Computed values

ScPSe (space group Pnma) by DFT-r2SCAN -> E_f -1.40 eV per atom
Mg₆Zn₂NiO₉ (space group P3̄m1), temperature: 300, grain: 20 by DFT-r2SCAN -> four-phonon (4ph) share of scattering among the phonons responsible for heat transport at 300 K from the Peierls–Boltzmann equation in r2SCAN 9.9 %, mean free path above which phonons carry half of the heat at 300 K (Boltzmann transport, r²SCAN) 11.3 nm
Ba₅(BO₃)₃Cl (space group C222₁) by DFT-r2SCAN -> position of the strongest infrared absorption band 1180 cm⁻¹, integrated IR intensity (strongest peak) 2979 km/mol, total integrated IR intensity 12234 km/mol, max. polar LO freq. 1317 cm⁻¹
TlPuO2(CO3) (space group P63/mmc) by r²SCAN+U -> energy above hull (E_hull) 0.0 meV atom⁻¹, density ρ 7.47 g/cm^3
magnesium ditelluride (space group Pnnm) by r²SCAN+D3(BJ)-ATM -> calculated E_gap 1.02 eV
Ra₂PbTeO₆ (space group Fm3̄m) by DFT-HSE06 -> lattice parameter along the a axis 8.741 Å, density ρ 8.781 g/cm^3, average distance from each atom to its closest neighbor 2.217 Å, closest atom–atom distance 1.933 Å
HfPdGa (space group P6̄2c) by DFT-r2SCAN -> √⟨u²⟩ per Cartesian component for Hf at 0 K 0.032 Å, √⟨u²⟩ per Cartesian component for Pd at 0 K 0.036 Å, √⟨u²⟩ per Cartesian component for Ga at 0 K 0.042 Å
TiNi₈ (space group I4/mmm) by EAM (force field) -> K0 168 GPa
Sr₂I₃Br (space group C2/m) by DFT-HSE06 -> calculated E_gap 4.84 eV
CaCo2Si2 (space group I4/mmm) by DFT-r2SCAN -> calculated E_gap 0.00 eV
CoGe13Si17P (space group P1) by DFT-r2SCAN -> Curie–Weiss θ -91 K
scandium sesquitelluride (space group R3̄) by r²SCAN + spin-orbit coupling (remark: The undoped crystal's own electrons and holes change the coefficient by 10 μV/K or more up to 10¹⁸ per cm³ at 300 K, up to 10¹⁹ at 600 K and up to 10²⁰ at 900 K, and the second set's often at heavier doping and lower temperature too. Those values hang on the gap, and on giving electrons and holes the same relaxation time. r2SCAN usually makes a gap too narrow. HSE06 gives these bands a gap of 0.56 eV) -> intrinsic carrier density at 300 K 5e+17 cm⁻³, intrinsic carrier density at 600 K 1e+19 cm⁻³, intrinsic carrier density at 900 K 3.6e+19 cm⁻³
Y₂RhAgAl₄ (space group Amm2) by DFT-PBEsol -> minimum optical phonon frequency ω_min at the Γ point (imaginary modes negative) 104.0 cm⁻¹, EPC constant λ 0.348, electronic MFP λe (T = 300 K) 5.945 nm
wurtzite GaN (space group P63mc), Ca on Ga's site next to interstitial Ga by DFT-HSE06 -> metastable (+/0) level relative to the valence band maximum 2.61 eV, metastable (+/0) level's depth below the conduction band minimum 0.59 eV
Si–Ca–Mg–O–N glass (26.5 at.% Si, 12.8 at.% Ca, 4.9 at.% Mg, 26.2 at.% O and 29.6 at.% N) by DFT-r2SCAN (remark: a learned potential made the glass) -> total dielectric constant (electronic + ionic) 10.112
Zn2In2Ga15 (space group R-3m) by DFT-r2SCAN -> cell volume per atom 19.6 Å3/atom